Simulation summary

Q: What does AM05 give for iridium sesquisulfide [#60]?
A: The unit cell volume (20 atoms) is 307.6 Å³ and the volume per atom is 15.38 Å³.

Task: estimate the vdW-DF3-opt2 result for CsGaTe$_2$ [#2].
Answer: unit cell volume (Z = 2) 317.2 Å³

Task: estimate the rVV10 result for ordered PbSnS$_{1.5}$Te$_{0.5}$ [#38].
Answer: unit cell volume 450.9 Å³, number of atoms in the cell 16 and volume per atom 28.18 Å³

Q: What does HSE06 give for Ir2Rh4Al3Ge3 [Pmmm]?
A: The unit cell volume (Z = 1) is 164.0 Å³.

Task: estimate the r2SCAN result for Cl$_2$La$_4$OS$_4$ [#36].
Answer: unit cell volume (44 atoms) 1068 Å³

Q: What does HSE06 give for CaCu$_2$SiTe$_4$ [#42]?
A: The unit cell volume is 953.9 Å³, the number of atoms in the cell is 32 and the volume per atom is 29.81 Å³.

Q: What does r2SCAN give for CoGdH$_6$Os [#160]?
A: The unit cell volume (hexagonal axes) is 247.3 Å³, the number of formula units Z is 3 and the volume per atom is 9.160 Å³.

Q: What does PBEsol give for CuMoNbRu [#216]?
A: The unit cell volume is 231.3 Å³ and the number of atoms in the cell is 16.

Q: What does PET-OMAD-S (machine-learned potential) give for ordered In$_{0.5}$Al$_{0.5}$P$_{0.5}$Sb$_{0.5}$ [#8]?
A: The unit cell volume is 430.2 Å³ and the number of atoms in the cell is 16.

Q: What does optB88-vdW give for Al$_2$InN$_4$Sc [#65]?
A: The unit cell volume is 172.0 Å³, the number of formula units Z is 2 and the volume per atom is 10.75 Å³.

Task: estimate the r2SCAN result for La$_8$NO$_{31}$RuTa$_7$ [#1].
Answer: unit cell volume 656.6 Å³ and number of atoms in the cell 48

Task: estimate the r2SCAN result for AlTa [#123].
Answer: unit cell volume 33.12 Å³ and number of formula units Z 1

Q: What does SevenNet-l3i5 (machine-learned potential) give for Ba$_2$HfO$_6$V [#123]?
A: The unit cell volume is 139.6 Å³ and the number of atoms in the cell is 10.

Task: estimate the MACE-MPA-0 (machine-learned potential) result for Nb2V2GeSi [P4mm].
Answer: unit cell volume (6 atoms) 90.19 Å³

Q: What does optB88-vdW give for Ag2NiAl3 [P4/mmm]?
A: The unit cell volume (6 atoms) is 90.24 Å³.

Task: estimate the MACE-MPA-0 (machine-learned potential) result for NaRhSnZr [#216].
Answer: unit cell volume (Z = 4) 291.3 Å³ and volume per atom 18.21 Å³